First-principles data

r²SCAN predicts that cesium gallium vanadium oxide (Cs₃Ga₃V₄O₁₆) (P-1, no. 2) has an energy above hull of 0.0 meV/atom, a cohesive energy of 5.30 eV/atom and a density of 4.18 g/cm³.